* Y<sub>2</sub>Sr<sub>3</sub>Sb<sub>4</sub> in I-4: r2SCAN total magnetic moment 0.00 μB per formula unit